According to r2SCAN meta-GGA, CsPt2O6 (space group Fd-3m) has a conventional cell volume of 1048 Å³ and a number of atoms in the cell of 72.

At the r2SCAN meta-GGA level, SrYAl (space group Cmcm, No. 63) shows a conventional cell volume (12 atoms) of 427.6 Å³ and a volume per atom of 35.63 Å³.